Computed values

With derived from HSE06, and from the study of doping limits (r2SCAN, against HSE06's band edges), we obtain for Cu2HgSnTeS3 in Cm, No. 8 a span between the two doping limits of 0.68 eV.

With derived from HSE06, and from the study of doping limits (r2SCAN+rVV10, against HSE06's band edges), we obtain for NaInP2S6 in R3, No. 146 a span between the two doping limits of 1.30 eV.